Simulation summary

Formula	Symmetry	System	Method	Lowest direct r2SCAN+G0W0 bandgap [eV]	Difference between the direct and fundamental band gaps (G0W0 from r2SCAN) [eV]	observed
Li2SnN2	P-3m1, No. 164	start: r²SCAN	G₀W₀@r²SCAN	3.69	0.27	-
sodium trithiophosphate	Cmc21, No. 36	-	G₀W₀@r²SCAN	5.39	0.00	-
γ-Ge3N4	Fd-3m	-	G₀W₀@r²SCAN	3.66	0.07	-
ThH2Br2	P-3m1, No. 164	start: r²SCAN	G₀W₀@r²SCAN	4.28	0.16	-
trisodium vanadate	Pmn21, No. 31	-	G₀W₀@r²SCAN	7.09	0.05	-
zinc-blende gallium(III) phosphide	-	-	G₀W₀@r²SCAN	2.88	0.46	smallest direct gap 2.78 eV (298 K, at zone centre)